Computed values

When cubic Laves phase TaCr2 is calculated with DFT-HSE06, the softest optical mode frequency at q = 0 (negative if unstable) is 156.1 1/cm. When Rb2NaInF6 (rubidium sodium indium fluoride) in I4/m is calculated with DFT (LDA), the softest optical mode frequency at q = 0 (negative if unstable) is 42.98 1/cm. We ran SevenNet-l3i5 (machine-learned potential) on Ba2Ga2O5 (barium gallium oxide) in C2/m and found that its softest optical mode frequency at q = 0 (negative if unstable) is 68.75 1/cm. When HOF in P212121 (at 4 GPa) is calculated with rVV10, the softest optical mode frequency at q = 0 (negative if unstable) is 103.7 1/cm. When intermetallic Ta8Cd in I4/mmm is calculated with PET-OMat-S (machine-learned potential), the softest optical mode frequency at q = 0 (negative if unstable) is 62.13 1/cm. We ran DFT-r2SCAN on NbPd2 in Immm (-1% biaxial strain in the (100) plane) and found that its softest optical mode frequency at q = 0 (negative if unstable) is 137.8 1/cm. When Sc2W2C3 (scandium tungsten carbide) in C2/m is calculated with PET-OMAD-S (machine-learned potential), the softest optical mode frequency at q = 0 (negative if unstable) is 124.0 1/cm. We ran DFT-HSE06 on Pb4CGe3 in P-4m2 and found that its softest optical mode frequency at q = 0 (negative if unstable) is 29.41 1/cm. When TiW5Si4 (titanium tungsten silicide) in P4/mmm is calculated with MACE-MPA-0 (machine-learned potential), the softest optical mode frequency at q = 0 (negative if unstable) is 45.49 1/cm. We ran r²SCAN+D3(BJ) on SrCdAsI in R-3m (ε_biax = -1% in the (0001) plane) and found that its softest optical mode frequency at q = 0 (negative if unstable) is 29.10 1/cm. When HfTi2S5Se in P3m1 is calculated with rVV10, the softest optical mode frequency at q = 0 (negative if unstable) is 23.08 1/cm. We ran Stillinger-Weber (force field) on ordered HgSe0.2Te0.8 in I-4m2 and found that its softest optical mode frequency at q = 0 (negative if unstable) is 29.92 1/cm. When intermetallic MgSmZn in P-62m is calculated with PET-OMat-S (machine-learned potential), the softest optical mode frequency at q = 0 (negative if unstable) is 68.16 1/cm. When ScInN2 in R-3m (at 8 GPa) is calculated with DFT-PBEsol, the softest optical mode frequency at q = 0 (negative if unstable) is 149.1 1/cm, the directionally averaged lattice thermal conductivity κ_L at 300 K is 17.15 W/m·K, the basal-plane (⊥ c) lattice thermal conductivity at T = 300 K is 18.02 W/m·K, the κ_ph ∥ c at 300 K is 15.41 W/m·K and the average κ_L at 300 K (isotopically pure) is 17.17 W/m·K. We ran DFT-PBEsol on intermetallic Ta6AgPd3 in Amm2 and found that its softest optical mode frequency at q = 0 (negative if unstable) is 57.44 1/cm. When Ta2AlC MAX phase is calculated with HSE03, the softest optical mode frequency at q = 0 (negative if unstable) is 65.24 1/cm. When NaGaS2 (sodium gallium sulfide) in I-42d is calculated with DFT-PBEsol, the softest optical mode frequency at q = 0 (negative if unstable) is 87.95 1/cm, the ε_∞ (isotropic average) is 4.729, the directionally averaged long-wavelength refractive index is 2.175 and the linear birefringence (e-ray index minus o-ray index) is -0.001. When Ti3Ag in Pm-3n (-3% biaxial strain in the (001) plane) is calculated with PET-OMat-S (machine-learned potential), the softest optical mode frequency at q = 0 (negative if unstable) is 109.5 1/cm. When intermetallic Ta2Rh2In in I4/mmm is calculated with PET-OMAD-S (machine-learned potential), the softest optical mode frequency at q = 0 (negative if unstable) is 93.11 1/cm. When intermetallic BaAg5Zn2 in Immm is calculated with DFT-PBEsol, the softest optical mode frequency at q = 0 (negative if unstable) is 44.31 1/cm. We ran DFT-PBEsol on GaAl4N2As3 in R3m (+1.5% biaxial strain in the (0001) plane) and found that its softest optical mode frequency at q = 0 (negative if unstable) is 46.99 1/cm. We ran DFT-PBEsol on AuPbAs (gold lead arsenide) in P3m1 and found that its softest optical mode frequency at q = 0 (negative if unstable) is 46.90 1/cm. We ran MACE-MPA-0 (machine-learned potential) on Ca2RhAl3 in R-3m and found that its softest optical mode frequency at q = 0 (negative if unstable) is 105.3 1/cm. We ran optB86b-vdW on Rh2CuGe (rhodium copper germanide) in Fm-3m and found that its softest optical mode frequency at q = 0 (negative if unstable) is 169.5 1/cm.